DFT results

[HISS] Ti4NiPt3Ge4 in #215: cell volume V (Z = 1) = 198.3 Å³, volume per atom = 16.53 Å³
[r2SCAN+rVV10] stannite Cu2CdGeTe4: unit cell volume (Z = 2) = 450.9 Å³, volume per atom = 28.18 Å³